orthorhombic LiTl2HgCl5 (space group Cmc2_1) by r²SCAN+rVV10 → mean Bader basin volume (Li) 3.7 Å³, mean Bader basin volume (Tl) 29.7 Å³, mean Bader basin volume (Hg) 20.0 Å³, mean Bader basin volume (Cl) 30.5 Å³
trigonal Ba3CdGe2O8 (space group P-3m1) by DFT-r2SCAN → mean Bader basin volume (Ba) 23.8 Å³, mean Bader basin volume (Cd) 13.3 Å³, mean Bader basin volume (Ge) 7.8 Å³, mean Bader basin volume (O) 15.3 Å³
tetragonal Ba2Au4Ga3Sn (space group P-4m2) by DFT-r2SCAN → mean Bader basin volume (Ba) 25.7 Å³, mean Bader basin volume (Au) 27.3 Å³, mean Bader basin volume (Ga) 17.7 Å³, mean Bader basin volume (Sn) 23.4 Å³
monoclinic SrPt3Si (space group C2/m) by DFT-r2SCAN → mean Bader basin volume (Sr) 16.8 Å³, mean Bader basin volume (Pt) 22.0 Å³, mean Bader basin volume (Si) 9.2 Å³
tetragonal SrAu4In6 (space group I-42m) by DFT-r2SCAN → mean Bader basin volume (Sr) 20.0 Å³, mean Bader basin volume (Au) 28.3 Å³, mean Bader basin volume (In) 24.2 Å³
K3LiCr2O8 (space group P-3m1) by DFT-r2SCAN → mean Bader basin volume (K) 18.3 Å³, mean Bader basin volume (Li) 3.4 Å³, mean Bader basin volume (Cr) 7.0 Å³, mean Bader basin volume (O) 16.6 Å³
tetragonal La2Co2O3Se2 (space group I4/mmm) by DFT-r2SCAN → mean Bader basin volume (La) 19.2 Å³, mean Bader basin volume (Co) 10.6 Å³, mean Bader basin volume (O) 12.8 Å³, mean Bader basin volume (Se) 27.5 Å³
orthorhombic Mg14VZn (space group Amm2) by DFT-r2SCAN → mean Bader basin volume (Mg) 14.2 Å³, mean Bader basin volume (V) 54.0 Å³, mean Bader basin volume (Zn) 37.2 Å³
Cs2PaPuS4 (space group P2/m) by r²SCAN+rVV10 → mean Bader basin volume (Cs) 35.5 Å³, mean Bader basin volume (Pa) 20.9 Å³, mean Bader basin volume (Pu) 21.8 Å³, mean Bader basin volume (S) 30.6 Å³
orthorhombic Cr2CoRh (space group Pmmm) by DFT-r2SCAN → mean Bader basin volume (Cr) 10.8 Å³, mean Bader basin volume (Co) 13.1 Å³, mean Bader basin volume (Rh) 17.1 Å³
tetragonal Mn2NbGa (space group P4/mmm) by DFT-r2SCAN → mean Bader basin volume (Mn) 13.5 Å³, mean Bader basin volume (Nb) 15.9 Å³, mean Bader basin volume (Ga) 16.4 Å³
hexagonal Na2Ta2(P2O7)3 (space group P6_3/m) by DFT-r2SCAN → mean Bader basin volume (Na) 8.3 Å³, mean Bader basin volume (Ta) 8.9 Å³, mean Bader basin volume (P) 2.9 Å³, mean Bader basin volume (O) 17.2 Å³
Cs3Cr2SnCl9 (space group C2) by r²SCAN+U+rVV10 → mean Bader basin volume (Cs) 36.9 Å³, mean Bader basin volume (Cr) 11.6 Å³, mean Bader basin volume (Sn) 21.0 Å³, mean Bader basin volume (Cl) 30.2 Å³
LiAg2LaCl6 (space group R3) by r²SCAN+rVV10 → mean Bader basin volume (Li) 3.8 Å³, mean Bader basin volume (Ag) 19.9 Å³, mean Bader basin volume (La) 20.6 Å³, mean Bader basin volume (Cl) 29.9 Å³
Ra3Pb(SO4)4 (space group Pm) by DFT-r2SCAN → mean Bader basin volume (Ra) 26.6 Å³, mean Bader basin volume (Pb) 21.6 Å³, mean Bader basin volume (S) 3.5 Å³, mean Bader basin volume (O) 15.2 Å³
trigonal MgNi2O3 (space group P-3m1) by r²SCAN+U → mean Bader basin volume (Mg) 4.4 Å³, mean Bader basin volume (Ni) 8.4 Å³, mean Bader basin volume (O) 11.3 Å³